La₆Ge₃Se₁₄ in P3 was studied in r2SCAN+rVV10 shifted to the HSE06 gap, where its theoretical energy difference ΔE (absorption onset minus band gap) equals 0.13 eV, its threshold energy for direct absorption of 10 per micrometer equals 2.77 eV, its coefficient of direct absorption for 589 nm light equals 1.9 per μm and its theoretical maximum power conversion efficiency of a 0.5 μm thick solar cell from direct absorption equals 20.7 %.
Within r2SCAN+rVV10, a film of tetragonal TiAl₃ (001) on tetragonal BaTiO₃ (110) is found to have a shortest interatomic distance across the interface of 1.83 Å and an interfacial dipole of 0.60 eV.
rhombohedral neodymium aluminum borate (at 600 K) was studied in r2SCAN meta-GGA, where its a-axis phonon thermal conductivity κph equals 5.3 W/m·K, its lattice thermal conductivity along the b axis equals 5.3 W/m·K and its lattice thermal conductivity along [001] equals 4.6 W/m·K.
MnFePt2Ni4 in Pmm2 (+1.6% biaxial strain in the (001) plane, other dimensions held) was studied in r2SCAN meta-GGA, where its theoretical Eg equals 0.0 eV.
MgCd2Zn2Se5 in I-4m2 (on the lattice of MgHg2Zn2Se5) was studied in optB88-vdW, where its theoretical Eg equals 0.9 eV.
Within r2SCAN meta-GGA, Zn₂InAs₂ in P3̄m1 is found to have a nearest-neighbour bond length d(Zn–As) of 2.54 Å and a nearest-neighbour bond length d(In–As) of 2.97 Å.
Rb₂CdZnP₂ in P6̄m2 was studied in r2SCAN+rVV10, where its EFG Vzz (Zn) equals 12.3 ×10²¹ V/m², its Zn-site field-gradient asymmetry parameter equals 0.00, its magnitude of the Zn quadrupole coupling constant equals 36.2 MHz and its maximum zinc nuclear quadrupole resonance (NQR) frequency equals 10.8 MHz.
Within r2SCAN+rVV10, C₆H₁₂F₆N₂OSi in P2₁ is found to have an electron band mass of 6.80 m₀.
Within vdW-DF2, BiAsS₃ in Pmn2₁ is found to have an electron band mass of 0.46 m₀.
CuNb2Te4 in Pm was studied in r2SCAN meta-GGA, where its D(EF) equals 0.44 per eV per atom.
Ta2MoO6 in P-31m was studied in HSE06 hybrid DFT, where its theoretical minimum direct band gap equals 1.26 eV.
PbTiGeO₅ in C2/c (at 8 GPa) was studied in DFT (PBEsol), where its photon energy at which the absorption coefficient reaches 10 μm⁻¹ equals 2.676 eV, its reflectance (589 nm) equals 22.79 %, its refractive index n (λ = 589 nm) equals 2.826, its extinction coefficient at 589 nm equals 0.028, its refractive index n (λ = 193 nm) equals 2.170 and its extinction coefficient at 193 nm equals 1.143.
Within r2SCAN with HSE06 band edges, a copper vacancy in NdCuS₂ in P2₁/c (in the growth that favours it most) is found to have a defect formation energy ΔHD,q (q = 0, EF = EV) of 0.79 eV and a defect formation energy ΔHD,q (q = -1, EF = EV) of 0.81 eV.
PdSnS₄ in C2/m was studied in HSE06+D3(BJ), where its volume equals 19 Å3/atom.
Within r2SCAN meta-GGA, K2Zn2Be2Si3O11 in Imma is found to have a splitting of the top two valence bands of 0.00 eV.
Within r2SCAN+rVV10, BaAl2S4 in P4/nbm (at 300 K) is found to have an a-axis κph within one 100 nm crystallite of 1.8 W/m·K, a lattice thermal conductivity κL of an individual 100 nm crystallite along the b axis of 1.8 W/m·K and a single-grain lattice thermal conductivity κl (c axis, 100 nm grain) of 8.9 W/m·K.
Within PBE0, a sulfur substitutional on oxygen paired with an interstitial lithium atom in wurtzite zinc oxide in P6₃mc is found to have an association energy (S_O⁰ + Liᵢ⁺¹ -> (S_O-Liᵢ)⁺¹, > 0 is attractive) of 0.14 eV.
SrGaP in P4/nmm was studied in MACE-MPA-0 (machine-learned potential), where its ΔHf equals -0.7 eV atom⁻¹.
Within r2SCAN+rVV10, Cs₃Y₃ThTe₈ in R3̄m is found to have a 5p orbital population per Cs atom (occupied states) of 6.0, a Cs 5p-band center vs. VBM (occupied states) of -8.55 eV, a 4d orbital population per Y atom (occupied states) of 1.8, a 6d orbital population per Th atom (occupied states) of 2.4, a 5f orbital population per Th atom (occupied states) of 0.6 and a Th 5f-band center vs. VBM (occupied states) of -0.89 eV.
Ni3P-type Ta₃Ge was studied in r2SCAN meta-GGA, where its incompressibility equals 211 GPa.
Sc₆Ru₅Ir in Immm was studied in r2SCAN meta-GGA, where its imaginary part of the dielectric constant due to interband transitions at 0.5 eV equals 24, its imaginary part of the dielectric constant due to interband transitions at 0.75 eV equals 8.5, its imaginary part of the dielectric constant due to interband transitions at 1 eV equals 3.4, its imaginary part of the dielectric constant due to interband transitions at 1.25 eV equals 2.7, its imaginary part of the dielectric constant due to interband transitions at 1.5 eV equals 4.6 and its imaginary part of the dielectric constant due to interband transitions at 2 eV equals 7.9.
Within PET-OMat-S (machine-learned potential), FeVSb₂O₈F₂ in P1̄ is found to have a lowest Γ-point phonon frequency excluding acoustic modes (imaginary reported as negative) of 69.98 cm-1.
Within rev-vdW-DF2, WPt₈ in I4/mmm is found to have a theoretical Eg of 0.0 eV.
Within r2SCAN meta-GGA, Ti₂Ta₂CoAl₇ in Imm2 (-0.5% biaxial strain in the (001) plane) is found to have a density of states within about 0.4 eV of the Fermi energy of 0.483 states/eV per atom, a spin polarization near the Fermi level of -7.19 % and a maximum site-projected spin moment of 1.335 μB.
Zn₂GeSiP₄(101) surface in I4̄ (Zn-terminated, with P and Ge beneath, from the bulk band edges) was studied in HSE06 hybrid DFT, where its surface electron affinity (EA) equals 3.2 eV.
KGdO2 in P63/mmc was studied in HSE06 hybrid DFT, where its theoretical Eg equals 5.4 eV.
Within r2SCAN + SOC, Cu₂BeSiTe₄ in I4̄2m (remark: The undoped crystal's own electrons and holes change the coefficient by 10 μV/K or more up to 10¹⁸ per cm³ at 300 K, up to 10¹⁹ at 600 K and up to 10²⁰ at 900 K, and the second set's often at heavier doping and lower temperature too. Those values, of which some even have their sign reversed, hang on the gap, and on giving electrons and holes the same relaxation time. r2SCAN usually makes a gap too narrow. HSE06 gives these bands a gap of 0.64 eV) is found to have an undoped conductivity σ divided by scattering time τ at 300 K of 0.039 ×10¹⁸ per Ω m s, an undoped conductivity σ divided by scattering time τ at 600 K of 0.58 ×10¹⁸ per Ω m s and an undoped conductivity σ divided by scattering time τ at 900 K of 2.0 ×10¹⁸ per Ω m s.
A tin vacancy in Sr₄Hf₃SnO₁₂ in P1̄ (in the growth that favours it most) was studied in r2SCAN with HSE06 band edges, where its ΔHf (EF = E_VBM + Eg/2) equals 1.73 eV.
C₁₄H₈AgN₅ in C2/c was studied in HSE06 hybrid DFT, where its theoretical Eg equals 2.7 eV.
Al on Be's site in Ag2BeSiSe4 in I-4 (in the growth that favours it most) was studied in r2SCAN with HSE06 band edges, where its defect formation energy ΔHD,q (q = +1, EF = EV) equals -0.65 eV, its defect formation energy ΔHD,q (q = 0, EF = EV) equals 1.76 eV and its defect formation energy ΔHD,q (q = -1, EF = EV) equals 4.24 eV.
Within r2SCAN+rVV10, Ba₂GeSe₄ in Ama2 (at 600 K) is found to have an a-axis κph within one 100 nm crystallite of 0.32 W/m·K, a lattice thermal conductivity κL of an individual 100 nm crystallite along the b axis of 0.29 W/m·K and a single-grain lattice thermal conductivity κl (c axis, 100 nm grain) of 0.33 W/m·K.
Zr₅TiIn₆ in Immm was studied in r2SCAN meta-GGA, where its 5p orbital population per In atom (occupied states) equals 2.3 and its occupied In 5p band centre relative to EF equals -2.84 eV.